Q: What does r²SCAN+rVV10 with HSE06 band edges give for anti-Ruddlesden-Popper Na4OI2(001) with an orthorhombic AuSn4(010) overlayer (remark: this method failed a lab check: a barrier's change between two metals on one substrate)?
A: The Schottky barrier to the conduction band is 2.54 eV and the Schottky barrier to the valence band is 1.19 eV.

Task: estimate the r²SCAN with HSE06 band edges result for ScAs/InAs(001) (remark: this method failed a lab check: a barrier's change between two contacts on one III–V crystal; this method failed a lab check: a barrier's change between two nitrides or other such compounds on Si or Ge).
Answer: Schottky barrier to the conduction band -0.634 eV and Schottky barrier to the valence band 0.883 eV

Q: What does r²SCAN+rVV10 with HSE06 band edges give for orthorhombic Tl2BeF4(001) with a cubic TaN(100) overlayer (remark: this method failed a lab check: a barrier's change between two metals on one substrate)?
A: The Schottky barrier to the conduction band is 1.09 eV and the Schottky barrier to the valence band is 3.98 eV.

Q: What does r²SCAN+rVV10 with HSE06 band edges give for Sb(0001) on YPO4(100) (zircon structure)?
A: The Schottky barrier to the conduction band is 3.57 eV.

Task: estimate the r²SCAN with hybrid band edges result for a-Sc0.6B0.4O1.5/GaN (remark: a learned potential made the glass; this method failed a lab check: barrier for electrons).
Answer: conduction band step from GaN to Sc0.6B0.4O1.5 2.867 eV

Task: estimate the r²SCAN+rVV10 with HSE06 band edges result for trigonal BaMg2Sb2(0001) with a tetragonal TiAl(110) overlayer (remark: this method failed a lab check: a barrier's change between two metals on one substrate).
Answer: Schottky barrier to the conduction band 0.362 eV and Schottky barrier to the valence band 0.804 eV

Q: What does r²SCAN+rVV10 with HSE06 band edges give for tetragonal HgCdTe2(001) [zincblende (100)] with a cubic TaC(100) overlayer (remark: this method failed a lab check: a barrier's change between two metals on one substrate)?
A: The Schottky barrier to the conduction band is 0.02 eV and the Schottky barrier to the valence band is 0.41 eV.

Task: estimate the r²SCAN+rVV10 with HSE06 band edges result for trigonal TiS2(0001) with a cubic FeRh(110) overlayer (remark: this method failed a lab check: a barrier's change between two metals on one substrate).
Answer: Schottky barrier to the conduction band 0.253 eV and Schottky barrier to the valence band 0.361 eV

Q: What does r²SCAN+rVV10 with HSE06 band edges give for orthorhombic GdScO3(001) with a D03-ordered Fe3Al(110) overlayer (remark: this method failed a lab check: a barrier's change between two metals on one substrate; 4f levels left out)?
A: The Schottky barrier to the conduction band is 2.72 eV and the Schottky barrier to the valence band is 3.56 eV.

Q: What does r²SCAN with HSE06 band edges give for MoSi2 on AlP(001) (remark: this method failed a lab check: a barrier's change between two contacts on one III–V crystal; this method failed a lab check: a barrier's change between two nitrides or other such compounds on Si or Ge)?
A: The Schottky barrier to the conduction band is 0.73 eV and the Schottky barrier to the valence band is 1.52 eV.

Q: What does r²SCAN+rVV10 with HSE06 band edges give for Cu(111) on YOF(0001) (rhombohedral oxyfluoride structure)?
A: The Schottky barrier to the conduction band is 3.31 eV.

Q: What does r²SCAN with HSE06 band edges give for NbSn2/Cd2SeTe(110) (remark: this method failed its lab check)?
A: The Schottky barrier to the conduction band is 0.12 eV and the Schottky barrier to the valence band is 0.97 eV.

Q: What does r²SCAN+rVV10 with HSE06 band edges give for P21/m Ta2Se3(10-1) on I-42m NiSi3P4(100) (remark: this method failed a lab check: a barrier's change between two metals on one substrate)?
A: The Schottky barrier to the conduction band is 0.648 eV and the Schottky barrier to the valence band is 0.265 eV.

Q: What does r²SCAN+rVV10 with HSE06 band edges give for single-layer α-In2Se3 (octahedral In down) supported on Pt(110) (remark: this method failed a lab check: a barrier's change between two contacts, against spectra)?
A: The Schottky barrier to the conduction band is -0.301 eV and the Schottky barrier to the valence band is 1.839 eV.

Q: What does r²SCAN+rVV10 with HSE06 band edges give for NaCl-type KH(110) with a cubic FeCo(110) overlayer (remark: this method failed a lab check: a barrier's change between two metals on one substrate)?
A: The Schottky barrier to the conduction band is 0.504 eV and the Schottky barrier to the valence band is 4.00 eV.

Q: What does r²SCAN+rVV10 with HSE06 band edges give for Rh(111) on Ca-terminated CaSnO3(010) (orthorhombic perovskite structure)?
A: The Schottky barrier to the conduction band is 0.81 eV.